CrVF5 (C2/c) by r²SCAN+U → elastic constant (C44) 6.3 GPa, elastic constant (C55) 74.3 GPa, elastic constant (C66) 16.1 GPa, elastic constant (C15) 79.1 GPa, elastic constant (C25) -31.1 GPa, elastic constant (C35) -17.3 GPa
Mg2NbRh3 (P-3m1) by DFT (r2SCAN) → electrons per atom (filled shells, Nb 4d) 4.1, band centre from the Fermi level (filled shells, Nb 4d) -3.39 eV, electrons per atom (filled shells, Rh 4d) 8.5, band centre from the Fermi level (filled shells, Rh 4d) -2.96 eV
ordered TiGa0.5Al0.5 (P4/mmm) by DFT (r2SCAN) → calculated band gap 0.0 eV
HgCrSeO6 (C2) by r²SCAN shifted to the HSE06 gap → calculated onset above band gap 0.00 eV, onset of direct absorption at 10 per μm 2.49 eV, direct absorption at 589 nm 0.00 per μm, efficiency of an ideal solar cell 0.5 μm thick by direct absorption 14.2 %
Li2MnBr6 (P-31m) by r²SCAN+U+rVV10 → site moments (Mn) 3.56 μB, site moments (Br) -0.09 μB
LaMo6Se8 (R-3), Br substituting for Se (4-fold site), 1 in 16 by hybrid DFT (HSE06) → substitution energy 0.1 eV
La2Au4ZnGe3 (P-4m2) by DFT (r2SCAN) → states at the Fermi level 0.36 per eV per atom
Ag2PdF8 (P21/c) by DFT (r2SCAN) → effective density of valence states at 300 K 4.9e+20 per cm³, distance to the next valence band of its spin 0.00 eV, distance to the valence top of the other spin 0.09 eV
ditantalum carbide (Fd-3m) by r²SCAN+SOC → formation energy -0.6 eV per atom [lab value: Ta2C (P-3m1): formation enthalpy = -51 kcal/mol (298 K)]
MgLu2TiO6 (R-3) by DFT-PBEsol → formation energy -3.2 eV per atom
SrLaAgGe (F-43m) by DFT (r2SCAN) → elastic constant (C11) 87.7 GPa, elastic constant (C12) 31.8 GPa, elastic constant (C44) 25.1 GPa
Sb2S3(100) (Pnma)/AgGaTe2(101) (I-42d) interface by r²SCAN+rVV10 → work of separation 0.22 J/m², shortest distance across 2.66 Å, interface dipole -0.33 eV